Li$_2$(BF$_4$)F (P4$_2$22)
functional: GGA-PBE
volume of the unit cell: 275.4 Å³
number of formula units Z: 2

TaAl (P4/mmm)
functional: GGA-PBE
volume of the unit cell (2 atoms): 33.63 Å³

YAl$_3$ (Fm$\bar{3}$m)
functional: GGA-PBEsol
unit cell volume: 312.6 Å³
number of formula units Z: 4
volume per atom: 19.54 Å³

antiperovskite La$_3$InN (Pm$\bar{3}$m)
functional: GGA-PBEsol
cell volume (Z = 1): 129.9 Å³

Ga$_4$TeSe$_2$S (Cm)
functional: GGA-PBE
conventional cell volume (16 atoms): 406.6 Å³

CsTl$_2$CdF$_5$ (Immm)
functional: r²SCAN
unit-cell volume: 369.9 Å³
number of atoms in the cell: 18

KNaMnH$_6$ (P4/nmm)
functional: LDA
volume of the conventional unit cell: 211.7 Å³
number of formula units Z: 2

BaGa3Al (I4mm)
functional: GGA-PBEsol
unit cell volume: 220.2 Å³
number of atoms in the cell: 10

KCr$_2$O$_4$ (P2/m)
functional: r²SCAN
volume of the conventional unit cell (Z = 1): 91.91 Å³

GaVO$_4$ (P2$_1$/c)
functional: r²SCAN
volume of the unit cell (Z = 4): 376.3 Å³

La2LuScO6 (P-6m2)
functional: GGA-PBEsol
cell volume V: 189.8 Å³
number of atoms in the cell: 10

Pd$_2$Cu$_2$Zn (I4/mmm)
functional: optB88-vdW
volume of the unit cell: 135.9 Å³
number of formula units Z: 2

Sr$_2$SnO$_4$ (Cmce)
functional: rigid-ion Morse (force field)
cell volume V (28 atoms): 420.7 Å³

C10H10Br2N2 (P-1)
functional: HSE06+D3(BJ)
conventional cell volume: 278.8 Å³
number of atoms in the cell: 24

In$_3$AlN$_3$As (Pmm2)
functional: HSE06
conventional cell volume: 134.5 Å³
number of formula units Z: 1
volume per atom: 16.81 Å³

Li$_4$TaNbV$_2$S$_8$ (Imm2)
functional: GGA-PBEsol
remark: doubtful: it relaxed to a cell whose proportions differ from the given one's by over 8%
conventional cell volume (32 atoms): 469.1 Å³